Computed values

MACE-MPA-0 (machine-learned potential) run on InScAl2O6 in No. 8 (remark: doubtful: the cell and its end members may not have kept one structure) finished: InSc3O6–InAl3O6 mixing energy (Cm endmembers as reference) = 32.20 meV/atom